First-principles data

orthorhombic ZrPd2 [Fddd] | PBEsol | cell volume 399.3 Å³ | number of atoms in the cell 24 | volume per atom 16.64 Å³
tetragonal Y2CuSn [P4/mmm] | HSE06 | volume of the conventional unit cell (4 atoms) 97.03 Å³
HfSn2Se6 [P-31m] | r2SCAN+D3(BJ) | unit cell volume (Z = 1) 237.2 Å³
SnC [Pnnm] | revPBE+D3(BJ) | unit cell volume 130.8 Å³ | number of formula units Z 4 | volume per atom 16.35 Å³
Cu3Sc2(SeO3)6 [P21/c] | r²SCAN | unit cell volume 828.8 Å³ | number of formula units Z 2 | volume per atom 14.29 Å³
tetragonal KAg2PSe4 [I-42m] | r2SCAN+D4 | volume of the unit cell 408.9 Å³ | number of atoms in the cell 16
orthorhombic TiV2P [Cmcm] | r²SCAN | cell volume 219.0 Å³ | number of formula units Z 4
monoclinic LaY2Co4Sn2 [C2/m] | r²SCAN | unit cell volume 369.9 Å³ | number of formula units Z 2 | volume per atom 20.55 Å³
cubic Li [Im-3m] | RPBE | unit cell volume 42.09 Å³ | number of atoms in the cell 2
Cs2NaSbCl6 double perovskite [Fm-3m] | PET-MAD-S 1.6 (machine-learned potential) | cell volume (Z = 4) 1254 Å³
cubic WMnNiAl [F-43m] | SCAN | unit cell volume 198.7 Å³ | number of atoms in the cell 16 | volume per atom 12.42 Å³
monoclinic NaGd4H3Br8 [Pm] | r²SCAN | volume of the conventional unit cell (16 atoms) 403.2 Å³
cubic TiSi [Fm-3m] | PW91 | unit-cell volume 133.1 Å³ | number of formula units Z 4
tetragonal Ti4MoSe4 [I4/m] | r²SCAN | conventional cell volume (18 atoms) 323.5 Å³
orthorhombic TlCuPu2Se4 [Cmcm] | r2SCAN+rVV10 | cell volume 846.7 Å³ | number of atoms in the cell 32 | volume per atom 26.46 Å³
trigonal BaCaHg2As2 [P-3m1] | PBEsol | unit-cell volume 157.3 Å³ | number of atoms in the cell 6 | volume per atom 26.22 Å³